LiAsF6·H2O in Imma
functional: r2SCAN
formation energy from the elements: -2.17 eV atom⁻¹

Sr2EuSe3 in P-3m1
functional: r2SCAN+rVV10
imaginary part of the interband dielectric function at 0.5 eV: 3.2
imaginary part of the interband dielectric function at 0.75 eV: 1.9
imaginary part of the interband dielectric function at 1 eV: 1.2
imaginary part of the interband dielectric function at 1.25 eV: 0.92
imaginary part of the interband dielectric function at 1.5 eV: 1.0
imaginary part of the interband dielectric function at 2 eV: 0.75